With EAM (force field), we obtain for AlCo8Ta3 (space group R3m) a volume of the unit cell (hexagonal axes, Z = 3) of 471.2 Å³. Calculations on MoWO6 (space group P21) with r²SCAN yield a volume of the unit cell of 427.2 Å³ and a number of formula units Z of 4. Calculations on Sc2Zr4C3 (space group C2/m) with r²SCAN yield a volume of the unit cell of 312.8 Å³ and a number of formula units Z of 2. With rSCAN, we obtain for Cd2ZnF6 (space group P-3m1) a volume of the unit cell of 109.5 Å³, a number of formula units Z of 1 and a volume per atom of 12.16 Å³. With GGA-PBE, we obtain for NbTaAs (space group Pnma) a volume of the unit cell of 205.8 Å³ and a number of atoms in the cell of 12. With r²SCAN, we obtain for Zn6Ba5TlLi5K6GeF36 (space group Cm) a volume of the unit cell (Z = 2) of 1624 Å³. Calculations on CdGe4Si4S (space group R3m) with r²SCAN yield a volume of the unit cell (hexagonal axes) of 660.0 Å³, a number of atoms in the cell of 30 and a volume per atom of 22.00 Å³. Calculations on SnHgCu2Se3Te (space group Cm) with HSE yield a volume of the unit cell of 420.0 Å³, a number of atoms in the cell of 16 and a volume per atom of 26.25 Å³.